Computed values

When NiIr in C2/m is calculated with r2SCAN meta-GGA, the modulus of rigidity is 143 GPa, the E-modulus is 370 GPa, the ν is 0.29, the density is 16.7 g/cm^3, the incompressibility K is 295 GPa and the universal anisotropy factor A$_U$ is 0.63.